Calculated properties

Sc-Hf-Co-Cu compound ScHfCoCu (F-43m) | r²SCAN | net magnetization 0.089 T | spin polarisation P(EF) 10 %
BaPdNpO6 (barium palladium neptunium oxide) (P-31c) | r²SCAN | net magnetization 0.080 T
La5ScMg6 (Cmmm) | r²SCAN | net magnetization 0.005 T | spin polarisation P(EF) 3 %
Eu-Co-Al compound EuCo2Al9 (P6/mmm) | r²SCAN | net magnetization 0.40 T | spin polarisation P(EF) 23 %
BaNiUS3 (barium nickel uranium sulfide) (Cmcm) | r²SCAN | net magnetization 0.17 T
Rb4CaPu3O8 (rubidium calcium plutonium oxide) (R-3m) | r²SCAN | net magnetization 0.57 T | spin polarisation P(EF) 100 %
Na2YbWO4(PO4) (Ibca) | r²SCAN | net magnetization 0.063 T
BaCuCrSe3 (Cmcm) | r²SCAN | net magnetization 0.26 T | spin polarisation P(EF) 80 %
Fe-Ni-Pt compound FeNiPt2 (Cmmm) | r²SCAN | net magnetization 1.08 T | spin polarisation P(EF) -63 %
La4SnBiO (lanthanum tin bismuth oxide) (Cmcm) | r2SCAN+rVV10 | net magnetization 0.12 T | spin polarisation P(EF) 29 %
Cs2Sr2PuO6 (C2/m) | r²SCAN | net magnetization 0.099 T
Ti-Ir-Zn compound Ti11Ir4Zn9 (Cmmm) | r²SCAN | net magnetization 0.091 T | spin polarisation P(EF) -1 %
CsCuUS3 (cesium copper uranium sulfide) (Cmcm) | r2SCAN+rVV10 | net magnetization 0.15 T
SrRh2F11 (strontium rhodium fluoride) (I4/mcm) | r²SCAN | net magnetization 0.16 T
YbNb2O6 (ytterbium niobium oxide) (C2/m) | r²SCAN | net magnetization 0.002 T | spin polarisation P(EF) -87 %
Na2CoMn2S6 (sodium cobalt manganese sulfide) (C2/m) | r²SCAN | net magnetization 0.40 T | spin polarisation P(EF) 100 %
Pd-Pt compound Pd5Pt (P-6m2) | r²SCAN | net magnetization 0.31 T | spin polarisation P(EF) -65 %
Ba-Sr-Au-In compound Ba3Sr3AuIn2 (P-62m) | r²SCAN | net magnetization 0.058 T | spin polarisation P(EF) -22 %
Ce-Pt-Al compound CePtAl (Pnma) | r²SCAN | net magnetization 0.21 T | spin polarisation P(EF) 64 %
Pd2VSe6 (palladium vanadium selenide) (C2/m) | r2SCAN+rVV10 | net magnetization 0.10 T | spin polarisation P(EF) 57 %
KAgGaF6 (potassium silver gallium fluoride) (C2) | r²SCAN | net magnetization 0.079 T
GdRh2B2C (I4/mmm) | r²SCAN | net magnetization 1.10 T | spin polarisation P(EF) 2 %
In2CrF5 (indium chromium fluoride) (P-1) | r2SCAN+U+rVV10 | net magnetization 0.29 T
Ce4N2Se3 (Pnma) | r²SCAN | net magnetization 0.21 T
CoZr4S8 (cobalt zirconium sulfide) (C2/m) | r²SCAN | net magnetization 0.075 T | spin polarisation P(EF) -11 %
SrEu2I6 (strontium europium iodide) (P-31m) | r2SCAN+rVV10 | net magnetization 0.40 T
Li4PaPu3S8 (lithium protactinium plutonium sulfide) (R-3m) | r²SCAN | net magnetization 0.57 T | spin polarisation P(EF) 100 %
La4SnCBi (Cmcm) | r²SCAN | net magnetization 0.025 T | spin polarisation P(EF) 34 %
BaMgCoF6 (barium magnesium cobalt fluoride) (C2/c) | r2SCAN+U | net magnetization 0.25 T
UHSeBr (R3m) | r2SCAN+rVV10 | net magnetization 0.26 T
La6MnSb15 (lanthanum manganese antimonide) (Imm2) | r2SCAN+rVV10 | net magnetization 0.068 T | spin polarisation P(EF) 2 %
Ni-Pt compound Ni3Pt (Pmmn) | r²SCAN | net magnetization 0.68 T | spin polarisation P(EF) -77 % [lab value: Ni0.75Pt0.25 (alloy): saturation moment per atom = 0.44 μB]